Simulation summary

1. SrPd2Cu3 (P6/mmm): r2SCAN (remark: metallic, and in good metals electrons carry most of the heat) B/G 2.32, longitudinal wave speed c_L 4.53 km s⁻¹, shear sound velocity 2.37 km s⁻¹, average acoustic velocity 2.65 km s⁻¹, Debye characteristic temperature 308 K, minimum lattice thermal conductivity 0.79 W/(m·K)
2. Gd(SO4)F (Pnma): r2SCAN B/G 2.64, longitudinal wave speed c_L 5.73 km s⁻¹, shear sound velocity 2.87 km s⁻¹, average acoustic velocity 3.22 km s⁻¹, Debye characteristic temperature 401 K, minimum lattice thermal conductivity 1.1 W/(m·K)
3. LaY2TaO7 (Cmcm): r2SCAN B/G 1.80, longitudinal wave speed c_L 6.59 km s⁻¹, shear sound velocity 3.73 km s⁻¹, average acoustic velocity 4.14 km s⁻¹, Debye characteristic temperature 515 K, minimum lattice thermal conductivity 1.4 W/(m·K)
4. TiRh2Al8 (Immm): r2SCAN (remark: metallic, and in good metals electrons carry most of the heat) B/G 1.76, longitudinal wave speed c_L 7.03 km s⁻¹, shear sound velocity 4.00 km s⁻¹, average acoustic velocity 4.45 km s⁻¹, Debye characteristic temperature 533 K, minimum lattice thermal conductivity 1.4 W/(m·K)
5. Ca2Fe6P5 (I4/mmm): r2SCAN (remark: metallic, and in good metals electrons carry most of the heat) B/G 1.76, longitudinal wave speed c_L 4.97 km s⁻¹, shear sound velocity 2.82 km s⁻¹, average acoustic velocity 3.14 km s⁻¹, Debye characteristic temperature 376 K, minimum lattice thermal conductivity 0.96 W/(m·K)
6. Dy2GeO5 (C2/c): r2SCAN B/G 1.41, longitudinal wave speed c_L 4.60 km s⁻¹, shear sound velocity 2.77 km s⁻¹, average acoustic velocity 3.07 km s⁻¹, Debye characteristic temperature 379 K, minimum lattice thermal conductivity 0.97 W/(m·K)
7. BaB6 (Pm-3m): r2SCAN B/G 1.08, longitudinal wave speed c_L 8.81 km s⁻¹, shear sound velocity 5.67 km s⁻¹, average acoustic velocity 6.23 km s⁻¹, Debye characteristic temperature 831 K, minimum lattice thermal conductivity 2.3 W/(m·K); vs expt.: Debye temperature = 824 K
8. Sr2CaSbO6 (P21/c): r2SCAN B/G 2.11, longitudinal wave speed c_L 6.08 km s⁻¹, shear sound velocity 3.28 km s⁻¹, average acoustic velocity 3.66 km s⁻¹, Debye characteristic temperature 449 K, minimum lattice thermal conductivity 1.2 W/(m·K)
9. Sr2Zn4GaSi3 (P-4m2): r2SCAN (remark: metallic, and in good metals electrons carry most of the heat) B/G 1.94, longitudinal wave speed c_L 4.81 km s⁻¹, shear sound velocity 2.66 km s⁻¹, average acoustic velocity 2.96 km s⁻¹, Debye characteristic temperature 329 K, minimum lattice thermal conductivity 0.78 W/(m·K)
10. CsAuF6 (R-3): r2SCAN B/G 2.46, longitudinal wave speed c_L 2.12 km s⁻¹, shear sound velocity 1.09 km s⁻¹, average acoustic velocity 1.22 km s⁻¹, Debye characteristic temperature 139 K, minimum lattice thermal conductivity 0.35 W/(m·K)
11. AcSb5O12 (R-3m): r2SCAN B/G 1.50, longitudinal wave speed c_L 5.13 km s⁻¹, shear sound velocity 3.05 km s⁻¹, average acoustic velocity 3.37 km s⁻¹, Debye characteristic temperature 411 K, minimum lattice thermal conductivity 1.0 W/(m·K)
12. CaAu4Zn2Ga (R-3m): r2SCAN (remark: metallic, and in good metals electrons carry most of the heat) B/G 5.96, longitudinal wave speed c_L 2.92 km s⁻¹, shear sound velocity 1.08 km s⁻¹, average acoustic velocity 1.23 km s⁻¹, Debye characteristic temperature 138 K, minimum lattice thermal conductivity 0.40 W/(m·K)
13. BaV(BO3)2 (R-3): r2SCAN+U B/G 2.28, longitudinal wave speed c_L 6.27 km s⁻¹, shear sound velocity 3.30 km s⁻¹, average acoustic velocity 3.69 km s⁻¹, Debye characteristic temperature 482 K, minimum lattice thermal conductivity 1.4 W/(m·K)
14. CaSc3S4 (Cmmm): r2SCAN (remark: metallic, and in good metals electrons carry most of the heat) B/G 1.59, longitudinal wave speed c_L 7.14 km s⁻¹, shear sound velocity 4.17 km s⁻¹, average acoustic velocity 4.63 km s⁻¹, Debye characteristic temperature 519 K, minimum lattice thermal conductivity 1.2 W/(m·K)
15. ordered YSb0.75P0.25 (Cmmm): r2SCAN+rVV10 (remark: metallic, and in good metals electrons carry most of the heat) B/G 1.57, longitudinal wave speed c_L 4.83 km s⁻¹, shear sound velocity 2.84 km s⁻¹, average acoustic velocity 3.15 km s⁻¹, Debye characteristic temperature 309 K, minimum lattice thermal conductivity 0.64 W/(m·K)
16. BaMg9Zn2 (I41/amd): r2SCAN (remark: metallic, and in good metals electrons carry most of the heat) B/G 1.20, longitudinal wave speed c_L 5.31 km s⁻¹, shear sound velocity 3.34 km s⁻¹, average acoustic velocity 3.68 km s⁻¹, Debye characteristic temperature 382 K, minimum lattice thermal conductivity 0.81 W/(m·K)
17. Y2Rh3Ge5 (Ibam): r2SCAN (remark: metallic, and in good metals electrons carry most of the heat) B/G 3.07, longitudinal wave speed c_L 4.95 km s⁻¹, shear sound velocity 2.36 km s⁻¹, average acoustic velocity 2.65 km s⁻¹, Debye characteristic temperature 303 K, minimum lattice thermal conductivity 0.79 W/(m·K)
18. BiSc4N3 (P63/mmc): r2SCAN (remark: metallic, and in good metals electrons carry most of the heat) B/G 1.61, longitudinal wave speed c_L 6.48 km s⁻¹, shear sound velocity 3.77 km s⁻¹, average acoustic velocity 4.19 km s⁻¹, Debye characteristic temperature 512 K, minimum lattice thermal conductivity 1.3 W/(m·K)
19. K2Cu2ThS4 (C2/m): r2SCAN B/G 1.99, longitudinal wave speed c_L 3.92 km s⁻¹, shear sound velocity 2.15 km s⁻¹, average acoustic velocity 2.40 km s⁻¹, Debye characteristic temperature 251 K, minimum lattice thermal conductivity 0.56 W/(m·K)
20. Ba2HfTiO6 (P4mm): r2SCAN B/G 1.53, longitudinal wave speed c_L 6.34 km s⁻¹, shear sound velocity 3.75 km s⁻¹, average acoustic velocity 4.16 km s⁻¹, Debye characteristic temperature 516 K, minimum lattice thermal conductivity 1.3 W/(m·K)
21. NiAuBi3 (P21/m): r2SCAN+rVV10 (remark: metallic, and in good metals electrons carry most of the heat) B/G 3.27, longitudinal wave speed c_L 2.64 km s⁻¹, shear sound velocity 1.23 km s⁻¹, average acoustic velocity 1.39 km s⁻¹, Debye characteristic temperature 142 K, minimum lattice thermal conductivity 0.34 W/(m·K)
22. YMnO3 (P21/m): r2SCAN+U B/G 1.76, longitudinal wave speed c_L 6.64 km s⁻¹, shear sound velocity 3.78 km s⁻¹, average acoustic velocity 4.20 km s⁻¹, Debye characteristic temperature 536 K, minimum lattice thermal conductivity 1.5 W/(m·K)
23. In3AsSe6 (P-1): r2SCAN+rVV10 B/G 2.49, longitudinal wave speed c_L 2.73 km s⁻¹, shear sound velocity 1.40 km s⁻¹, average acoustic velocity 1.57 km s⁻¹, Debye characteristic temperature 155 K, minimum lattice thermal conductivity 0.34 W/(m·K)
24. Y2Cr4Al3C3 (C2/c): r2SCAN (remark: metallic, and in good metals electrons carry most of the heat) B/G 1.21, longitudinal wave speed c_L 7.24 km s⁻¹, shear sound velocity 4.54 km s⁻¹, average acoustic velocity 5.00 km s⁻¹, Debye characteristic temperature 620 K, minimum lattice thermal conductivity 1.6 W/(m·K)